crystal	space group	method	remark	result
BaMg3Sn2	C2/m	r2SCAN + spin-orbit coupling	The undoped crystal's own electrons and holes change the coefficient by 10 μV/K or more up to 10²¹ per cm³ at 300 K, up to 10²¹ at 600 K and up to 10²¹ at 900 K, and the second set's often at heavier doping and lower temperature too. Those values hang on the overlap, and on giving electrons and holes the same relaxation time. r2SCAN can close a real gap. HSE06 gives these bands no gap	σ/τ (undoped, 300 K) 74 ×10¹⁸ per Ω m s; σ/τ (undoped, 600 K) 77 ×10¹⁸ per Ω m s; σ/τ (undoped, 900 K) 81 ×10¹⁸ per Ω m s
In2F3	C2/m	r2SCAN + spin-orbit coupling	-	σ/τ (undoped, 600 K) 2.1e-05 ×10¹⁸ per Ω m s; σ/τ (undoped, 900 K) 0.0024 ×10¹⁸ per Ω m s